DFT results

Formula & Space group & Theory & Mean Bader basin volume V$_{Bader}$ of Rb [Å3] & Mean Bader basin volume V$_{Bader}$ of N [Å3] & Mean Bader basin volume V$_{Bader}$ of H [Å3] & Mean Bader basin volume V$_{Bader}$ of Br [Å3] \\
\hline
NH$_{4}$RbBr$_{2}$ & #141 & DFT (r2SCAN) & 30.4 & 15.6 & 3.6 & 48.8 \\